Simulation summary

monoclinic NpNbO₄ (C2/c) was studied in DFT (r2SCAN), where its conduction-band effective mass at 18° from the c axis equals 1.3 m_0, its effective electron mass at 18° to the a* axis equals 4.2 m_0 and its electron effective mass m_e* along the b direction equals 7.2 m_0.